At the r2SCAN meta-GGA level, Y₃Ni₇Si₄ (yttrium nickel silicide) in C2/m shows an electronic density of states at the Fermi level N(EF) of 0.52 per eV per atom.
According to r2SCAN meta-GGA, In₄CuSbS₈ in R3m has an electronic density of states at the Fermi level N(EF) of 0.018 per eV per atom.
At the r²SCAN+rVV10 level, La₈As₃PSe₄ in R3̄m shows an electronic density of states at the Fermi level N(EF) of 0.41 per eV per atom.
At the r2SCAN meta-GGA level, RuLaSbO in P4/nmm shows an electronic density of states at the Fermi level N(EF) of 0.29 per eV per atom.
At the r2SCAN meta-GGA level, LaFe₂Ga₂B (lanthanum iron gallium boride) in P4/mmm shows an electronic density of states at the Fermi level N(EF) of 0.34 per eV per atom.
At the r2SCAN meta-GGA level, VRh₆Sb (vanadium rhodium antimonide) in P4/mmm shows an electronic density of states at the Fermi level N(EF) of 0.55 per eV per atom.
At the r2SCAN meta-GGA level, Y2Pd3GaSi4 in P-4m2 shows an electronic density of states at the Fermi level N(EF) of 0.29 per eV per atom.
At the r2SCAN meta-GGA level, Ti4Co7Ge6 in Im-3m shows an electronic density of states at the Fermi level N(EF) of 0.49 per eV per atom.
According to r2SCAN meta-GGA, Pd₂ZrGe (palladium zirconium germanide) in Cmcm has an electronic density of states at the Fermi level N(EF) of 0.61 per eV per atom.
According to r2SCAN meta-GGA, CaNiGe₃ (calcium nickel germanide) in I4mm has an electronic density of states at the Fermi level N(EF) of 0.31 per eV per atom.
At the r2SCAN meta-GGA level, LaCa₂SbN in P4/mmm shows an electronic density of states at the Fermi level N(EF) of 0.43 per eV per atom.
At the r2SCAN meta-GGA level, TiNbSb (titanium niobium antimonide) in Pnma shows an electronic density of states at the Fermi level N(EF) of 0.54 per eV per atom.
According to r2SCAN meta-GGA, FeCoPd2 in Cm has an electronic density of states at the Fermi level N(EF) of 0.50 per eV per atom.
According to r2SCAN meta-GGA, intermetallic Mg₂NbPt₃ in P4/mmm has an electronic density of states at the Fermi level N(EF) of 0.40 per eV per atom.
According to r2SCAN meta-GGA, intermetallic NbCuAl in Amm2 has an electronic density of states at the Fermi level N(EF) of 0.46 per eV per atom.
According to r²SCAN+rVV10, Ba2ScP2 in Ibam has an electronic density of states at the Fermi level N(EF) of 0.69 per eV per atom.
According to r2SCAN meta-GGA, intermetallic SrCa₂LaPd in P4/mmm has an electronic density of states at the Fermi level N(EF) of 0.57 per eV per atom.
According to r2SCAN meta-GGA, intermetallic V₆CrFe₂ in P3̄m1 has an electronic density of states at the Fermi level N(EF) of 0.80 per eV per atom.
At the r2SCAN meta-GGA level, intermetallic Mg₂AuGa in P2₁/m shows an electronic density of states at the Fermi level N(EF) of 0.34 per eV per atom.
At the r²SCAN+rVV10 level, AuAsTe in Ima2 shows an electronic density of states at the Fermi level N(EF) of 0.31 per eV per atom.
According to r2SCAN meta-GGA, La₂Pt₂Sb (lanthanum platinum antimonide) in P4/mbm has an electronic density of states at the Fermi level N(EF) of 0.59 per eV per atom.
According to r2SCAN meta-GGA, Pt3AuSn6 in R-3m has an electronic density of states at the Fermi level N(EF) of 0.30 per eV per atom.
At the r2SCAN meta-GGA level, Sc3CSe in P21/m shows an electronic density of states at the Fermi level N(EF) of 0.45 per eV per atom.
At the r2SCAN meta-GGA level, intermetallic V₂CrMn in F4̄3m shows an electronic density of states at the Fermi level N(EF) of 0.73 per eV per atom.